Calculated properties

1. C₁₄H₁₄O₃ [P1̄, #2]: r2SCAN+rVV10 elastic constant C24 1.8 GPa, elastic constant C25 -1.4 GPa, elastic constant C26 0.1 GPa, elastic constant C34 -2.1 GPa, elastic constant C35 -4.5 GPa, elastic constant C36 -0.6 GPa
2. BaIn₂Te₄ (barium indium telluride) [Cccm, #66]: r2SCAN+rVV10 elastic constant C11 56.8 GPa, elastic constant C12 14.8 GPa, elastic constant C13 12.6 GPa, elastic constant C22 41.0 GPa, elastic constant C23 11.8 GPa, elastic constant C33 40.7 GPa
3. Ca-Ni-Sn compound CaNi₂Sn₂ [C2/m, #12]: r2SCAN meta-GGA elastic constant C44 32.7 GPa, elastic constant C55 31.9 GPa, elastic constant C66 18.9 GPa, elastic constant C15 -7.0 GPa, elastic constant C25 3.3 GPa, elastic constant C35 -8.9 GPa
4. MnGe₂O₆ [C2/c, #15]: r2SCAN+U elastic constant C46 -11.7 GPa
5. Ca₂Au₆Sb (calcium gold antimonide) [P3̄m1, #164]: r2SCAN meta-GGA elastic constant C11 104 GPa, elastic constant C12 69.6 GPa, elastic constant C13 78.2 GPa, elastic constant C33 119 GPa, elastic constant C44 27.8 GPa, elastic constant C14 16.6 GPa
6. Y₅Ge₃ (yttrium germanide) [P6₃/mcm, #193]: r2SCAN meta-GGA elastic constant C11 168 GPa, elastic constant C12 42.5 GPa, elastic constant C13 34.2 GPa, elastic constant C33 120 GPa, elastic constant C44 50.4 GPa
7. Rh₃Si₄ (rhodium silicide) [Pnma, #62]: r2SCAN meta-GGA elastic constant C44 113 GPa, elastic constant C55 117 GPa, elastic constant C66 92.6 GPa
8. HoCdRhO₄ (holmium cadmium rhodium oxide) [Imma, #74]: r2SCAN meta-GGA elastic constant C44 42.2 GPa, elastic constant C55 40.3 GPa, elastic constant C66 31.3 GPa
9. Ru2SeS3 [P21]: r2SCAN meta-GGA elastic constant C46 1.7 GPa
10. NbSe₂Br₂ [C2/m, #12]: r2SCAN+rVV10 elastic constant C46 -0.4 GPa
11. Ni-Pt-Al compound NiPt₃Al₄ [R3, #146]: r2SCAN meta-GGA elastic constant C15 -0.3 GPa
12. Mg-In-Ga compound MgInGa₂ [P4/mmm, #123]: r2SCAN meta-GGA elastic constant C11 70.6 GPa, elastic constant C12 48.2 GPa, elastic constant C13 39.8 GPa, elastic constant C33 82.9 GPa, elastic constant C44 14.0 GPa, elastic constant C66 10.0 GPa